1. RuKAs (space group P4/nmm, #129): PBEsol bulk resistivity at room temperature 29 micro-ohm cm